First-principles data

[r2SCAN+U] tetragonal CuMgO₂ (I4₁/amd, tetragonal): shear modulus = 91 GPa, Young's modulus = 228 GPa
[r2SCAN] Ni2FeO4 (Fd-3m), (100) surface, ending in Ni2O4 over Fe and, on the other side, ending in Fe over Ni2O4: mean surface energy = 1.32 J/m², mean tensile surface stress averaged over directions = 1.2 N/m
[MACE-MPA-0 (machine-learned potential)] orthorhombic Al₅Co₃GeIr₃ (Cmm2, orthorhombic): formation energy = -0.65 eV/atom
[r2SCAN] triclinic ordered AgInSe₀.₇₅S₁.₂₅ (P1, triclinic): volume = 25.8 Å³/atom
[r2SCAN+rVV10] Er2NCl3 (C2/m): electron mass (along b) = 0.83 m_e, electron mass (at 15° from a) = 1.4 m_e, electron mass (at 15° from the normal to the ab plane) = 4.4 m_e
[HSE06] alpha-TeO2 (P41212), (001) surface, ending in O over Te, from the bulk band edges: surface ionization energy = 6.66 eV
[r2SCAN] rhombohedral Al₂CuFe₂ (R3̄m, rhombohedral): bulk modulus = 144 GPa
[r2SCAN] Zr5Ga2Al (I4/mcm): magnetisation = 0.27 T, spin polarisation at Fermi level = -19 %
[r2SCAN] tetragonal Ir₂SrZn₉ (I4₁/amd, tetragonal): reflectance (450 nm) = 58 %, reflectance (550 nm) = 56 %, reflectance (633 nm) = 61 %, reflectance (650 nm) = 63 %
[r2SCAN+DMFT at 600 K with a fixed double counting, paramagnetic] cubic Ca₃Ge₄Ru₄ (I4̄3m, cubic): paramagnet's gap by DMFT = 0.0 eV, mass enhancement by DMFT = 1.09, electronic heat capacity coefficient γ by DMFT, per formula unit = 7.4 mJ/(mol K²), largest instantaneous local moment along one axis by DMFT = 1.43 μB, paramagnet's largest lasting local moment along one axis by DMFT = 0.07 μB
[r2SCANh] Ruddlesden–Popper O₇Sr₃V₂: calculated band gap = 1.20 eV
[r2SCAN] Ti3S (P42/n): formation energy = -0.92 eV/atom